We ran PBE+D3(BJ) on BiSbSe2 (space group P3m1) and found that its volume of the unit cell (Z = 3) is 335.9 Å³.